Calculated properties

## Hf₄TiZn₃ (space group No. 123)
DFT-r2SCAN results
net magnetic moment μ: 0.0 μ_B/atom

## CaYPt₄Sn₂ (space group No. 187)
HSE12s results
average DOS within approximately ±0.4 eV of the Fermi level: 0.420 states/eV per atom

## CdRh2O4 (space group Fd-3m), on the lattice of ZnRh2O4
HSE06+BSE results
refractive index at 589 nm including excitonic effects: 2.684

## Ru₂Si (space group No. 139)
DFT-r2SCAN results
mean Ru Bader volume: 14.9 Å³
mean Si Bader volume: 8.8 Å³

## NiSi(BO3)2 (space group R-3)
r2SCAN+U results
density-of-states mass of conduction electrons: 13 m0
300 K effective density of conduction-band states NC: 1.2e+21 cm⁻³
gap to the next-higher conduction band in the same spin channel: 0.01 eV
separation between the spin-up and spin-down conduction band minima: 1.98 eV
effective mass of a hole (m*h): 2.3 m0
density-of-states mass md* for holes: 6.7 m0

## pyrite-type platinum diantimonide
DFT-r2SCAN results
elastic shear modulus: 70.7 GPa
Young modulus: 177 GPa
lateral contraction ratio ν: 0.25
ρ: 10.6 g/cm³
bulk modulus B: 118 GPa
elastic anisotropy index Aᵁ: 0.31
experiment: density 10.97 g/cm³ (geversite, X-ray density)

## triclinic La₂W₂O₉, Mg_La, site 2i at 0.34 0.85 0.74, in the growth that favours it most
r2SCAN with HSE06 band edges results
remark: further charges may be stable
defect formation energy at the valence band maximum (q = +2): 1.03 eV
defect formation energy at the valence band maximum (q = +1): 1.91 eV
defect formation energy at the valence band maximum (q = 0): 2.95 eV
defect formation energy at the valence band maximum (q = -1): 4.17 eV

## TiW₂Mn (space group No. 129)
DFT-r2SCAN results
cell parameter a: 4.344 angstrom
c: 6.181 angstrom

## AgSnGeO5 (space group C2/c)
DFT-r2SCAN results
density-of-states mass of conduction electrons: 7.8 m0
300 K effective density of conduction-band states NC: 5.5e+20 cm⁻³
gap to the next-higher conduction band in the same spin channel: 0.00 eV
effective mass of a hole (m*h): 5.8 m0
density-of-states mass md* for holes: 7.8 m0
valence band effective density of states Nv at 300 K: 5.4e+20 cm⁻³

## Ba₂CuTeO₆ (space group No. 139), at 600 K
DFT-r2SCAN results
median mean free path of heat carriers: 4.1 nm
median heat-carrier speed: 2.8 km s⁻¹
median lifetime of the phonons responsible for heat conduction: 1.8 ps

## Ca2CeWO6 (space group R-3)
r2SCAN+U results
effective mass of electrons in the (001) plane: 2.7 m0
effective mass of electrons along the crystallographic c axis: 1.6 m0

## NbCr₃Al₂C₂ (space group No. 156)
PET-OMat-S (machine-learned potential) results
bulk elastic modulus: 157 GPa

## CdAlIO₆ (space group No. 163), at 300 K
DFT-r2SCAN results
cubic-to-harmonic force ratio in percent at classical thermal displacements: 12
four-phonon scattering as a percentage of all scattering of heat-carrying phonons: 6
tunnelling contribution as a percentage of thermal conductivity: 3

## WMnFeAl (space group F-43m)
AM05 results
atomic volume: 12 Å^3/atom

## 4H-SiC (space group P63mc), S on C's site next to interstitial C
DFT-HSE06 results
remark: S_C–C_i(0) has rearranged away from the named sites
E_bind (isolated defects minus complex) for EF = Ev + Eg/2: 0.72 eV
E_bind (isolated defects minus complex) for neutral defects: 2.92 eV

## La₁₂Co₆Au (space group No. 204)
DFT-r2SCAN results
atomic volume: 27 Å^3/atom

## amorphous InGaZnO4, interstitial B, mean over sites, Fermi level at the valence band's top, against α-rhombohedral B
DFT-r2SCAN results
remark: the same calculation in HSE06 failed its lab check; a learned potential made the glass; only 1 of 6 sites gave a value
E_f (q = +1): -2.22 eV

## Ta₆W₅Ir (space group No. 71)
the Boltzmann equation for a metal (on r2SCAN's electron-phonon coupling, with PBEsol's spin-orbit correction) results
electron MFP at 300 K (r²SCAN, incl. SOC correction if any): 14.0 nm
r2SCAN electron-phonon resistivity at 300 K, SOC-corrected where applicable: 9.72 μΩ cm
r2SCAN square-wire resistivity ρ (w = 8 nm, T = 300 K, any SOC correction included): 21.0 μΩ cm
electron Drude lifetime τD at T = 300 K from r2SCAN, with spin–orbit correction if any: 18.6 fs
resistivity anisotropy ρ_max/ρ_min: 1.37
electron-phonon resistivity at 300 K along the direction of highest conductivity: 8.40 μΩ cm

## Ag2AuF3 (space group C2/m)
DFT-r2SCAN results
remark: has imaginary modes; may be too low, without LO-TO splitting
highest lattice vibrational frequency: 405 cm⁻¹

## SrPdCuGa (space group No. 160)
DFT-r2SCAN results
EFG Vzz (Sr): -8.00 ×10²¹ V/m²
quadrupole asymmetry parameter for strontium: 0.00
abs(CQ) for Sr: 59.0 MHz
highest NQR transition frequency for Sr: 9.83 MHz
EFG Vzz (Pd): 10.3 ×10²¹ V/m²
quadrupole asymmetry parameter for palladium: 0.00

## RbBiNiCl₆ (space group No. 149)
r2SCAN+U+rVV10 results
EFG Vzz (Rb): -2.57 ×10²¹ V/m²
quadrupole asymmetry parameter for rubidium: 0.00
abs(CQ) for Rb: 8.30 MHz
highest NQR transition frequency for Rb: 4.15 MHz
EFG Vzz (Bi): 4.50 ×10²¹ V/m²
quadrupole asymmetry parameter for bismuth: 0.00

## Eu2Co(BO3)2 (space group C2/m)
DFT-HSE06 results
largest absolute integrated magnetization in any Eu atomic sphere: 6.79 μ_B
largest absolute integrated magnetization in any Co atomic sphere: 2.62 μ_B

## defect chalcopyrite mercury selenogallate, +1% uniaxial strain along [001]
PET-OMat-S (machine-learned potential) results
atomic volume: 27 Å^3/atom

## BaTiV₂O₈ (space group No. 164)
DFT-r2SCAN results
hull distance: 0.0 meV per atom
atomization energy per atom: 6.21 eV atom⁻¹
ρ: 3.69 g/cm³

## LiY4BiS8 (space group R3m)
r2SCAN+rVV10 shifted to the HSE06 gap results
refractive index in the long-wavelength limit: 2.39
ε_inf: 5.71
real part of the complex refractive index at 589 nm: 2.54
static electronic birefringence: 0.020
birefringence Δn at 589 nm: 0.028
Abbe coefficient: 12

## Be5Au on InGaAs2(110)
DFT-r2SCAN results
areal energy density of the interface: 0.89 J/m^2

## SrDy₂O₄ (space group No. 62)
DFT-r2SCAN results
electron Fröhlich coupling constant: 2.75
stabilisation energy of the electron polaron: 176 meV
electron polaron effective mass: 1.4 m0
mean polar LO phonon energy: 62 meV

## SrGaN (space group No. 129)
DFT-r2SCAN results
Drude plasma frequency: 3.41 eV
Fermi-surface rms average of vF: 6.97 ×10⁵ m/s
product of electrical resistivity ρ and carrier mean free path λ: 31.2 ×10⁻¹⁶ Ω m²
ħω_p,min: 1.98 eV
maximum plasma frequency: 3.94 eV
ρλ along the most favorable axis: 24.8 ×10⁻¹⁶ Ω m²

## Cu₃RhAl₄ (space group No. 229)
DFT-HSE06 results
atomic volume: 13 Å^3/atom

## CaAg(010) deposited on RhF₃(01-12)
r2SCAN+rVV10 results
shortest interfacial contact distance: 2.15 angstrom
potential step due to the interface dipole: -5.21 eV

## NiMn₃Cr₂(PO₄)₆ (space group No. 1)
r2SCAN+U results
valence band effective density of states Nv at 300 K: 9.7e+19 cm⁻³
energy separation to the next valence band of the same spin: 0.26 eV
energy separation between the spin-up and spin-down valence-band maxima: 0.75 eV

## CoB₂S₄O₁₆ (space group No. 14)
r2SCAN+U results
energy separation to the next valence band of the same spin: 0.03 eV